Fm-3m Rb2O(110) on C2/c SrAl4O7(001); r2SCAN+rVV10 with HSE06 band edges; valence band step from SrAl<sub>4</sub>O<sub>7</sub> to Rb<sub>2</sub>O: 1.15 eV; conduction band step from SrAl<sub>4</sub>O<sub>7</sub> to Rb<sub>2</sub>O: -1.70 eV
IrPd<sub>3</sub>Al<sub>4</sub> in R3; r²SCAN; unscreened Drude plasma frequency ħω_p: 4.19 eV; lowest bare plasma energy over all polarisations: 3.77 eV; lowest volume plasmon energy E<sub>p</sub>: 19.48 eV; solar energy absorption of an opaque layer: 47 %; visible light transmission (VLT) through a 10 nm film: 30 %; width of the photon-energy range with hyperbolic dispersion: 0.00 eV
LaRuC<sub>2</sub> in Cmcm, [001], [100] shear strain component = +4.5%; PBEsol+DMFT; maximum PM-phase persistent d-shell moment: 0.129 Bohr magnetons; largest equal-time local magnetic moment of any d shell: 1.511 Bohr magnetons; quasiparticle mass enhancement 1/Z: 1.081
(010)-oriented Fe<sub>5</sub>B<sub>6</sub> surface in Cmmm, Fe termination above B and B; r²SCAN; WF: 4.46 eV